First-principles data

Ti4C3As [P6_3/mmc] / DFT (r2SCAN) / interband part of Im ε(ω) at a photon energy of 0.5 eV: 52 / interband part of Im ε(ω) at a photon energy of 0.75 eV: 43 / interband part of Im ε(ω) at a photon energy of 1 eV: 45 / interband part of Im ε(ω) at a photon energy of 1.25 eV: 29 / interband part of Im ε(ω) at a photon energy of 1.5 eV: 19 / interband part of Im ε(ω) at a photon energy of 2 eV: 17
Li3Fe2(PO4)3 [R-3] / r2SCAN+U and HSE06 / strongest IR peak position: 991 cm⁻¹ / infrared intensity IIR of the strongest IR-active phonon: 2506 km/mol / total IR intensity: 17756 km/mol / max. polar LO freq.: 1277 cm⁻¹
ErH2 on 6H-SiC(0001) / DFT (r2SCAN) / specific interfacial energy: 1.62 J/m2
HfTiO4 [I4_1/a] / DFT (r2SCAN) / density: 7.57 g/cm^3 / decomposition energy (negative if stable): 19 meV/atom / cohesive energy Ec: 7.28 eV per atom; vs measured: HfTiO4 (Pbcn): density = 7.21 g/cm³
Ni5PdB6 [Cm] / DFT (r2SCAN) / formation enthalpy: -0.1 eV per atom
TaTi3Si4 [Pmm2] / hybrid DFT (HSE06) (remark: doubtful: it includes the strain energy of another functional's geometry) / formation enthalpy: -0.5 eV per atom
InAl4SbAs4 [R3m], biaxial ε∥ = +1%, (11-20) plane / DFT (r2SCAN) / computed band gap: 0.9 eV
chalcopyrite CdSnP2 [I-42d], strained +1.8% in shear between [110] and [001] / DFT-LDA / computed lowest direct bandgap: 0.172 eV; vs measured: unstrained CdSnP2 (I-42d): band gap = 1.16 eV (300 K, reflectance spectra)
CoVO3 [P-1], 600 K / r2SCAN+U / upper cut-off frequency enclosing 50% of the integrated spectral thermal conductivity κ(ω) for 100 nm grains: 104 cm⁻¹ / upper cut-off frequency enclosing 90% of the integrated spectral thermal conductivity κ(ω) for 100 nm grains: 316 cm⁻¹
SnSF [P2_13] / DFT (r2SCAN) / density: 4.90 g/cm^3 / decomposition energy (negative if stable): 245 meV/atom / cohesive energy Ec: 3.54 eV per atom / total DOS at the Fermi energy: 0.37 per eV per atom
SmAuAl [Pnma] / DFT (r2SCAN) / Sm-5d N(EF) per eV per Sm atom: 0.89 / Au-5d N(EF) per eV per Au atom: 0.10 / Al-3p N(EF) per eV per Al atom: 0.53
AgCuCdSiTe4 [I-4], self-localized electron / r2SCAN+rVV10 (remark: no self-trapped carrier was found) / trapping energy E_trap: 0.00 eV
SrGaF6 [Fm-3m] / DFT (r2SCAN) / volume magnetization μ0M: 0.074 T / degree of spin polarisation at the Fermi energy: -100 %
CsGaF4 [P4/mmm] / DFT (r2SCAN) / mean Cs Bader volume: 32.8 Å^3 / mean Ga Bader volume: 6.5 Å^3 / mean F Bader volume: 14.5 Å^3
rock-salt PbTe [Fm-3m], H in an interstitial position, under the most favorable growth conditions for the defect / r2SCAN+rVV10 with HSE06 band edges / charge-state +1 formation energy (EF at the VB maximum): 1.25 eV / charge-state -1 formation energy (EF at the VB maximum): 2.82 eV
Na2Cu2PoO6 [C2/m] / DFT (r2SCAN) / formation enthalpy: -1.1 eV per atom
V3W3Cr2, (010)-oriented film, approximately 8 Å in thickness, {110}-oriented in the parent tetragonal frame, niobium in place of the outermost vanadium / DFT (r2SCAN) / WF: 4.8 eV
Ca3AlAs3 [Pnma], p-type carriers / HSE06 + spin-orbit coupling / Seebeck coefficient α for a doping density of 1e+18/cm³ at 300 K: 411 μV K⁻¹ / Seebeck coefficient α for a doping density of 1e+19/cm³ at 300 K: 228 μV K⁻¹ / Seebeck coefficient α for a doping density of 1e+20/cm³ at 300 K: 106 μV K⁻¹ / Seebeck coefficient α for a doping density of 1e+21/cm³ at 300 K: 24 μV K⁻¹
Sc2Ru5SnB2 [P4/mbm] / DFT (r2SCAN) / Re εr at 633 nm wavelength: 4.7 / Im(ε) at 633 nm: 11
CmPdCuSi2 [I-4m2] / DFT (r2SCAN) / N_6d(EF) of curium in states/(eV·Cm atom): 0.45 / N_5f(EF) of curium in states/(eV·Cm atom): 0.10 / Pd-4d N(EF) per eV per Pd atom: 0.20 / Cu-3d N(EF) per eV per Cu atom: 0.12 / Si-3p N(EF) per eV per Si atom: 0.28
HfCu6Si2 [P4/mmm] / DFT (r2SCAN) / average QTAIM charge of Hf: 1.66 e / average QTAIM charge of Cu: -0.11 e / average QTAIM charge of Si: -0.49 e
Cs3Pr2ScSe6 [C2/m] / r2SCAN+rVV10 / electron effective mass: 0.55 m_0
ZnMg3S4 [P-43m] / DFT (PBEsol) / polycrystalline Poisson's ratio ν (Hill average): 0.271 / speed of sound (longitudinal, polycrystalline): 4.578 km/s / speed of sound (shear waves, polycrystal): 2.566 km/s / Debye temperature (elastic): 291.7 K
CaPdAuGa2 [P4/nmm] / DFT (r2SCAN) / computed band gap: 0.0 eV